Computed values

When interstitial vanadium diffusion in zinc-blende ZnS (q = +2, unpaired electrons: 3) is calculated with DFT (r2SCAN) (remark: By the program's test, r2SCAN's top is a crossing of two electronic states, and not a smooth saddle), the migration barrier (in all three dimensions) is 1.64 eV. When KHg2ZnF8 [P-1] is calculated with hybrid DFT (HSE06), the calculated gap of one spin is 4.10 eV.